Crystal; Space group; Theory; Relative contribution of phonon coherences to the lattice thermal conductivity at room temperature (BTE, r2SCAN+U) [%]; r2SCAN+U BTE mode-averaged phonon linewidth normalized by frequency at room temperature [%]
manganese protactinium oxide MnPa4O10; I4/m, #87; Boltzmann equation in r2SCAN+U; 19.00; 5.60